First-principles data

Calculations on ordered In0.8Ga0.2P0.2As0.8 (space group Imm2) with DFT-PBEsol yield a cell volume V of 529.9 Å³ and a number of atoms in the cell of 20.

Calculations on ordered Na2Se0.75S0.25 (space group I4/mmm) with DFT-r2SCAN yield a volume of the conventional unit cell (24 atoms) of 605.0 Å³ and a volume per atom of 25.21 Å³.